CuAlS₂ with 10^15 phosphorus dopant atoms per cubic centimetre, synthesized at 350 °C with the anion share set to 1 and the copper share to 0.86 by VASP (PBEsol with hybrid band edges) -> log10 of the compensating charge per cm³ 15.43, supersaturation 0.229 eV